Simulation summary

Task: estimate the r²SCAN+rVV10 with HSE06 band edges result for HoTl(111) (Pm-3m) deposited on Mg4Ta2O9(0001) (P-3c1) (remark: this method failed a lab check: a barrier's change between two metals on one substrate; 4f levels left out).
Answer: n-type barrier height 0.58 eV and p-type barrier height 5.30 eV

Q: What does r²SCAN+rVV10 with HSE06 band edges give for ZrSi2(010) (Cmcm) deposited on Nd2O2Te(103) (I4/mmm), lattice match 4 (remark: this method failed a lab check: a barrier's change between two metals on one substrate; 4f levels left out)?
A: The n-type barrier height is 0.488 eV and the p-type barrier height is 1.68 eV.

Task: estimate the r²SCAN+rVV10 with HSE06 band edges result for the Ti(0001)/SnS2 monolayer contact (remark: the sheet didn't stay whole; this method failed a lab check: a barrier's change between two contacts, against spectra).
Answer: n-type barrier height 1.10 eV and p-type barrier height 1.36 eV

Task: estimate the r²SCAN+rVV10 with HSE06 band edges result for Pnma PtGe(011) on Pbam Pb3O4(110) (remark: this method failed a lab check: a barrier's change between two metals on one substrate).
Answer: n-type barrier height 0.15 eV and p-type barrier height 1.59 eV

Q: What does r²SCAN+rVV10 with HSE06 band edges give for Fm-3m Ir(100) on P63mc GaN(11-20) (remark: this method failed a lab check: a barrier's change between two metals on one substrate)?
A: The n-type barrier height is 1.49 eV and the p-type barrier height is 1.71 eV.
Measurements on Ir on GaN find a Schottky barrier for electrons of 0.69 eV.

Q: What does r²SCAN with HSE06 band edges give for an Au/InAs(110) Schottky junction (remark: this method failed a lab check: a barrier's change between two contacts on one III–V crystal; this method failed a lab check: a barrier's change between two nitrides or other such compounds on Si or Ge)?
A: The n-type barrier height is -0.247 eV and the p-type barrier height is 0.496 eV.
When Au on InAs is measured, the Schottky barrier for holes is 0.47 eV (p-type).

Q: What does r²SCAN+rVV10 with HSE06 band edges give for NiTe2(0001) (P-3m1) deposited on WS2(0001) (P6_3/mmc) (remark: this method failed a lab check: a barrier's change between two metals on one substrate)?
A: The n-type barrier height is 0.76 eV and the p-type barrier height is 0.74 eV.

Q: What does r²SCAN with HSE06 band edges give for Ta3B4 on GaN(10-10) (remark: this method failed its lab check)?
A: The n-type barrier height is 0.85 eV and the p-type barrier height is 2.30 eV.